crystal, symmetry, method, result
Y2Si, "I4/mcm, tetragonal", DFT (r2SCAN), unit cell volume (Z = 4) 309.1 Å³
Ge3Si5, "I-42m, tetragonal", SCAN+rVV10, volume of the conventional unit cell (16 atoms) 331.3 Å³
TiV2Mo9, "Immm, orthorhombic", vdW-DF3-opt2, volume of the conventional unit cell (24 atoms) 361.4 Å³; volume per atom 15.06 Å³
CaPtO3, "Cmcm, orthorhombic", MACE-MPA-0 (machine-learned potential), cell volume 235.8 Å³; number of atoms in the cell 20
Mo5O12F3, P1, r2SCAN+U, volume of the conventional unit cell 286.0 Å³; number of atoms in the cell 20
wurtzite gallium(III) phosphide, "P63mc, hexagonal", SevenNet-0 (machine-learned potential), unit cell volume 83.49 Å³; number of atoms in the cell 4
PbSnO3, I4/mcm, SevenNet-0 (machine-learned potential), conventional cell volume (Z = 4) 280.2 Å³
CsVF3, "P63/mmc, hexagonal", hybrid DFT (HSE06), unit cell volume 190.8 Å³; number of formula units Z 2